MACE-MPA-0 (machine-learned potential) gives ScZn3AlO6 (R3m) a cell volume V (hexagonal axes, 33 atoms) of 383.6 Å³.